{"formula": "Ca2MgRhO6", "sg": "P21/c", "xc": "r²SCAN", "elastic tensor component C46 [GPa]": -0.2}
{"formula": "SrMg2MoN4", "sg": "Pmn21", "case": "600 K", "xc": "r²SCAN", "cubic force at classical thermal amplitudes (% of harmonic)": 21, "percentage contribution of four-phonon processes to the scattering of heat-carrying phonons": 7, "coherence contribution to lattice thermal conductivity in percent": 10}
{"formula": "Mg2MnSbO6", "sg": "P1", "case": "at 300 K", "xc": "r2SCAN+U", "phonon thermal conductivity [W/m·K]": 12, "isotopically pure κph [W/m·K]": 12, "lattice thermal conductivity κL for 100 nm grains [W/m·K]": 6.8, "lattice thermal diffusivity [mm²/s]": 4.0, "CV [MJ/(m³ K)]": 2.88, "heat-capacity-weighted anharmonic linewidth-to-frequency ratio in percent": 1.2}
{"formula": "chalcopyrite CdGeP2", "sg": "I-42d", "xc": "GGA-PBEsol", "K0 [GPa]": 75}
{"formula": "BiCoSe", "sg": "Pmn21", "xc": "r²SCAN", "Co spin moment magnitude (with SOC) [Bohr magnetons]": 0.62}
{"formula": "SrCa3O4", "sg": "Pm-3m", "xc": "r²SCAN", "net magnetization [Bohr magnetons per atom]": 0.00}
{"formula": "LuCu4Al", "sg": "Cmmm", "xc": "r²SCAN", "magnitude of e²qQ/h at the Al site [MHz]": 4.35, "frequency of the uppermost Al NQR line [MHz]": 1.27}
{"formula": "P42/mnm TiO2(100) on P42/mnm MgF2(100), fit 2", "xc": "r2SCAN+rVV10", "W_sep [J/m2]": 2.04, "shortest interatomic distance across the interface [angstrom]": 2.03, "interface dipole (ID) [eV]": -0.469}
{"formula": "MgSc2Se4 spinel", "case": "600 K", "xc": "r²SCAN", "frequency below which phonons contribute 50% of κL [cm-1]": 40, "frequency below which phonons contribute 90% of κL [cm-1]": 105}
{"formula": "Ti2MnIr", "sg": "Fm-3m", "xc": "r²SCAN", "CIELAB lightness L*": 84, "a* coordinate in CIELAB color space": -2, "b*": -1, "C*": 2}
{"formula": "ScZn4", "sg": "I4/mmm", "xc": "r²SCAN", "small-sphere absorption in water over the 400–700 nm range [μm²/μm³]": 18, "small-sphere absorption in water over the 700–1350 nm range [μm²/μm³]": 5.0}
{"formula": "KAg2InF6", "sg": "P21/c", "xc": "HSE", "calculated band gap [eV]": 3.66}